First-principles data

EAM (force field) predicts that PtFe2Mo [I-4m2, #119] has an average volume per atom of 13 A^3/atom.